* MgCoNi$_2$N (P4/mmm, #123): DFT-PBEsol (remark: another spin order may be lower) net moment per formula unit 1.34 μB
* Tm$_6$C$_2$O$_5$ (R-3m, #166): DFT-r2SCAN (remark: 4f moments left out) net magnetic moment 0.00 μB per formula unit
* Cs$_2$NaCoF$_6$ (Fm-3m, #225): r2SCAN+rVV10 magnetic moment per formula unit 0.00 μB
* LaCo$_2$Pt$_3$ (Cmmm, #65): r2SCAN+rVV10 (remark: another spin order may be lower) magnetic moment 4.30 μB per formula unit
* AuCrS2 (#194): DFT-r2SCAN total spin moment per formula unit 0.00 μB
* Fe2Co3PtNi6 (Pm): WC (remark: another spin order may be lower) total magnetic moment per formula unit 14.5 μB
* Pr$_2$Mn$_3$CoGe$_4$ (P-4m2, #115): DFT-PBEsol (remark: 4f moments left out) magnetic moment per formula unit 1.75 μB
* Li11Nb12O36 (P1): DFT-r2SCAN (remark: the magnetic order is undecided) magnetic moment per formula unit 1.00 μB
* KSr$_2$LaGe$_2$Se$_2$S$_6$ (P2$_1$/m, #11): DFT-PBEsol magnetic moment 0.00 μB/formula unit
* Cu$_2$MoSe$_4$ (I-42m, #121): r2SCAN+rVV10 magnetic moment 0.00 μB/formula unit
* Ru4Ni5 (I4/m): DFT-PBEsol (remark: another spin order may be lower) net moment 1.42 μB per formula unit
* CrMnFe$_2$N (P4/mmm, #123): DFT-r2SCAN total spin moment 5.33 μB/formula unit